According to PET-OMat-S (machine-learned potential), BiCuCa<sub>2</sub> (space group Immm) has a unit-cell volume of 216.5 Å³ and a number of formula units Z of 2.

According to SevenNet-l3i5 (machine-learned potential), SnCuYSe<sub>3</sub> (space group Ama2) has a unit-cell volume of 591.8 Å³ and a number of atoms in the cell of 24.

According to PET-MAD-S 1.6 (machine-learned potential), Sn<sub>7</sub>Ge<sub>3</sub>Pb<sub>2</sub> (space group P3m1) has a unit-cell volume of 398.7 Å³ and a number of atoms in the cell of 12.

At the r²SCANh level, beta-HfMo2O8 (space group C2/c) shows a unit-cell volume (44 atoms) of 564.5 Å³.

At the PET-MAD-S 1.6 (machine-learned potential) level, Ga5As3Sb2 (space group Cm) shows a unit-cell volume of 502.6 Å³ and a number of formula units Z of 2.

At the PET-OMat-S (machine-learned potential) level, NiCo<sub>2</sub> (space group Cm) shows a unit-cell volume (Z = 4) of 129.4 Å³.

According to PBEsol, CuPdIrTi (space group F-43m) has a unit-cell volume of 219.7 Å³ and a number of atoms in the cell of 16.

According to BEEF-vdW, Ni4Ag3 (space group I4/mmm) has a unit-cell volume (14 atoms) of 199.5 Å³.

At the MACE-MPA-0 (machine-learned potential) level, HfGeSi<sub>2</sub>O<sub>8</sub> (space group P3) shows a unit-cell volume (12 atoms) of 225.8 Å³.

At the r²SCAN level, Ta3VOs4Ir4Zn4 (space group P-43m) shows a unit-cell volume of 231.7 Å³ and a number of formula units Z of 1.

At the r²SCAN level, Au<sub>5</sub>RhZr<sub>6</sub> (space group C2/m) shows a unit-cell volume (Z = 2) of 464.9 Å³.

According to optB88-vdW, BiLiSr (space group P-6m2) has a unit-cell volume (3 atoms) of 93.72 Å³.

According to r²SCAN+U+rVV10, VCdKBr<sub>6</sub> (space group C2/c) has a unit-cell volume of 1139 Å³ and a number of atoms in the cell of 36.

According to rVV10, Nb<sub>5</sub>Se<sub>2</sub> (space group I4/mmm) has a unit-cell volume of 274.3 Å³ and a number of atoms in the cell of 14.

According to r²SCAN, Al<sub>2</sub>Nb<sub>3</sub>C (space group P4<sub>1</sub>32) has a unit-cell volume (Z = 4) of 357.1 Å³.

At the r²SCAN level, orthorhombic beryllium silicon nitride shows a unit-cell volume (16 atoms) of 133.6 Å³ and a volume per atom of 8.352 Å³.

According to PBEsol, Ag<sub>5</sub>Pt (space group P-62m) has a unit-cell volume (6 atoms) of 97.98 Å³.

According to PBEsol, tantalum monoarsenide (space group I4<sub>1</sub>md) has a unit-cell volume (8 atoms) of 136.2 Å³ and a volume per atom of 17.02 Å³.

According to WC, Zn<sub>2</sub>K<sub>2</sub>PAs (space group P-6m2) has a unit-cell volume of 148.3 Å³ and a number of formula units Z of 1.

At the r²SCAN level, Ga<sub>2</sub>Ag<sub>2</sub>SeTe<sub>3</sub> (space group C2) shows a unit-cell volume of 466.1 Å³ and a number of formula units Z of 2.

According to r²SCANh, zinc tantalate (space group Imm2) has a unit-cell volume of 215.5 Å³ and a number of formula units Z of 2.

According to PBEsol, Rb2AgLuF6 (space group Fm-3m) has a unit-cell volume (Z = 4) of 732.0 Å³.

According to r²SCANh, Ca<sub>3</sub>BN<sub>3</sub> (space group P4/mmm) has a unit-cell volume (Z = 1) of 101.9 Å³.

At the SevenNet-0 (machine-learned potential) level, Fe3Pt4Ni4 (space group Immm) (remark: doubtful: it relaxed to a cell whose proportions differ from the given one's by over 8%) shows a unit-cell volume (Z = 2) of 287.7 Å³.